Calculated properties

HSE06 + spin-orbit coupling gives HgCdS$_2$ [P-4m2, No. 115] an intrinsic thermopower at 900 K with a scattering rate proportional to the density of states of -650 uV/K.

r2SCAN + spin-orbit coupling predicts that ZnC$_4$N$_2$H$_4$I$_2$ [P2$_1$/m, No. 11] has an intrinsic thermopower at 900 K with a scattering rate proportional to the density of states of -228 uV/K.

r2SCAN + spin-orbit coupling gives NaCd$_4$P$_3$ [R-3m, No. 166] (remark: The undoped crystal's own electrons and holes change the coefficient by 10 μV/K or more up to 10¹⁸ per cm³ at 600 K and up to 10¹⁹ at 900 K, and the second set's often at heavier doping and lower temperature too. Those values, of which some even have their sign reversed, hang on the gap, and on giving electrons and holes the same relaxation time. r2SCAN usually makes a gap too narrow. HSE06 gives these bands a gap of 0.65 eV) an intrinsic thermopower at 300 K with a scattering rate proportional to the density of states of -621 uV/K, an intrinsic thermopower at 600 K with a scattering rate proportional to the density of states of -306 uV/K and an intrinsic thermopower at 900 K with a scattering rate proportional to the density of states of -207 uV/K.

r2SCAN + spin-orbit coupling gives anti-K2NiF4-type Sr$_4$Sb$_2$O an intrinsic thermopower at 600 K with a scattering rate proportional to the density of states of -790 uV/K and an intrinsic thermopower at 900 K with a scattering rate proportional to the density of states of -556 uV/K.